Simulation summary

DFT (r2SCAN) gives Li3CaP2 [Immm] an energy above the ground-state hull of 46 meV atom⁻¹, a cohesive energy of 3.19 eV atom⁻¹ and a density of 1.99 g/cm³.